First-principles data

compound, space group, case, method, photodiode 3 dB bandwidth [GHz], QE at 193 nm [%], η × f_3dB [GHz], saturation current density J_sat [A/cm²]
ZrW2O8, P213, "wavelength: 193, thickness: 1200, diameter: 40, bias: 3, gap: HSE06, bands: semilocal", "a photodiode's simulation (drift-diffusion, with HSE06's gap and AMSET on r²SCAN's bands)", 0.71, 100, 0.71, 99.6